Ta2NbBi (P4/nmm) by r2SCAN+rVV10 -> magnetic moment 0.00 μB per formula unit
US2O9 (P-1) by r2SCAN+rVV10 -> magnetic moment 0.00 μB per formula unit
Lu3Ir (Pnma) by r2SCAN+rVV10 -> magnetic moment 0.00 μB per formula unit
Co5Se4I2 (P-4m2) by r2SCAN+rVV10 -> magnetic moment 0.00 μB per formula unit
NaF (Pm-3m) by r2SCAN -> magnetic moment 0.00 μB per formula unit
TaMoCo3Cu (R3m) by LDA -> magnetic moment 0.00 μB per formula unit
PbAl2S3 (P-3m1) by r2SCAN -> magnetic moment 0.00 μB per formula unit
MoP2S2 (P6_3/mmc) by r2SCAN+rVV10 -> magnetic moment 0.00 μB per formula unit
Zr3AlC2 MAX phase (P63/mmc) by r2SCAN+rVV10 -> magnetic moment 0.00 μB per formula unit
Hf3TiN4 (Pm-3m) by PBEsol -> magnetic moment 0.00 μB per formula unit
YOsSi (P4/nmm) by r2SCAN -> magnetic moment 0.00 μB per formula unit
WNiP (P-62m) by PBE -> magnetic moment 0.00 μB per formula unit
KMn2Zn2As3 (P-4m2) by r2SCAN -> magnetic moment 0.00 μB per formula unit
CoNi9Cu2 (P4/mmm) by r2SCAN -> magnetic moment 7.82 μB per formula unit
Ba4V2Se5S3 (P1) by vdW-DF2 (remark: another spin order may be lower) -> magnetic moment 2.00 μB per formula unit
LiPmTe2 (R-3m) by HSE06 (remark: 4f moments left out) -> magnetic moment 0.00 μB per formula unit